r²SCAN+SOC run on LaAuO [#129] (remark: The undoped crystal's own electrons and holes change the coefficient by 10 μV/K or more up to 10¹⁹ per cm³ at 600 K and up to 10²⁰ at 900 K, and the second set's often at heavier doping and lower temperature too. Those values, of which some even have their sign reversed, hang on the gap, and on giving electrons and holes the same relaxation time. r2SCAN usually makes a gap too narrow. HSE06 gives these bands a gap of 0.34 eV) finished: intrinsic Seebeck coefficient at 300 K with DOS scattering = -207 μV K⁻¹, intrinsic Seebeck coefficient at 600 K with DOS scattering = -242 μV K⁻¹, intrinsic Seebeck coefficient at 900 K with DOS scattering = -240 μV K⁻¹
r²SCAN+rVV10 run on SnS/WSi₂N₄ heterobilayer finished: areal binding energy = 17.82 meV/Å^2, interlayer distance = 3.424 Å, interface dipole energy = 0.226 eV
r2SCAN meta-GGA run on WCu7 [Fm-3m] finished: Poisson's ratio (Hill) = 0.354, longitudinal sound speed in the polycrystalline material = 4.872 km/s, polycrystalline transverse sound velocity = 2.319 km/s, Debye characteristic temperature from elastic data = 337.0 K
r2SCAN meta-GGA run on LiGa(SO₄)₂ [#12] finished: unsigned quadrupole coupling constant (QCC) of Ga = 12.7 MHz, highest pure quadrupole resonance frequency of gallium = 6.54 MHz, Vzz(S) = -3.12 ×10²¹ V/m², S quadrupolar asymmetry parameter ηQ = 0.34, unsigned quadrupole coupling constant (QCC) of S = 5.24 MHz, highest pure quadrupole resonance frequency of sulfur = 2.67 MHz
r²SCAN+rVV10 shifted to the HSE06 gap run on Li₃PaV₂Te₆ [#12] finished: calculated optical absorption onset relative to Eg = 0.14 eV, direct absorption onset at α = 10 μm⁻¹ = 2.23 eV, direct contribution to the absorption coefficient at 589 nm = 2.1 per μm, ideal solar cell efficiency η (thickness L = 0.5 μm, direct absorption) = 19.8 %
r2SCAN meta-GGA run on Ta₄WGeB₂ [#140] finished: density of states at the Fermi level with spin-orbit coupling = 0.18 per eV per atom
optB88-vdW run on Zr₂InC MAX phase finished: isotropic shear modulus = 82.5 GPa, E_iso = 202 GPa, Poisson's ratio (polycrystalline average) = 0.223, elastic tensor component C11 = 250 GPa, elastic tensor component C12 = 64.4 GPa, elastic tensor component C13 = 61.4 GPa
vdW-DF-cx run on RbBa₂P₅O₁₅ [#7] finished: formation energy = -2.54 eV per atom
mTASK run on MgLa₂Rh₄Si₃ [#115], neutral lanthanum self-interstitial, 30-atom simulation cell finished: near-Fermi-level density of states (DOS, window half-width ≈ 0.4 eV) = 0.445 states/eV per atom
r2SCAN meta-GGA run on Pd₅PtGa₂ [#55] finished: L* = 84, CIE 1976 a* coordinate = -2, color parameter b* = 2, C*ab = 3
r2SCAN meta-GGA run on MgTiBr6 [R-3] (remark: doubtful) finished: conduction-band effective mass = 2.35 m0
r2SCAN meta-GGA run on Nb2V4C3P3 [C2/c] finished: N_4d(EF) of Nb in states/(eV·Nb atom) = 0.38, N_3d(EF) of V in states/(eV·V atom) = 0.92, N_2p(EF) of C in states/(eV·C atom) = 0.077, N_3p(EF) of P in states/(eV·P atom) = 0.11